{"formula": "Sc2MoO6", "sg": "P42/mnm", "xc": "r2SCAN meta-GGA", "theoretical E_gap [eV]": 2.13}
{"formula": "PaBr4", "sg": "I41/amd", "xc": "r2SCAN+rVV10", "B/G": 1.86, "longitudinal elastic wave velocity (vl) [km s⁻¹]": 3.24, "transverse acoustic velocity [km s⁻¹]": 1.81, "vm [km s⁻¹]": 2.02, "Debye temperature θD [K]": 191, "κph,min [W/m·K]": 0.39}
{"formula": "WCr4Ga", "sg": "F-43m", "xc": "r2SCAN meta-GGA", "elastic tensor component C11 [GPa]": 381, "elastic tensor component C12 [GPa]": 186, "elastic tensor component C44 [GPa]": 116}
{"formula": "SnSi3", "sg": "R-3m", "case": "+3% biaxial strain in the (0001) plane", "xc": "r2SCAN meta-GGA", "frequency of the lowest Γ-point optical mode (negative values denote imaginary frequencies) [cm⁻¹]": 52.81}